Calculated properties

r2SCAN meta-GGA gives hcp Y (space group P63/mmc) an elastic constant C33 of 83.9 GPa and an elastic constant C44 of 27.3 GPa. Experiment gives Y (P63/mmc) a C33 of 76.9 GPa (hexagonal, single crystal, 298 K, adiabatic) and a C44 of 24.31 GPa (hcp, single crystal, 300 K). r²SCAN+rVV10 gives C9H7FeO4 (space group P-1) a theoretical least direct gap of 2.17 eV.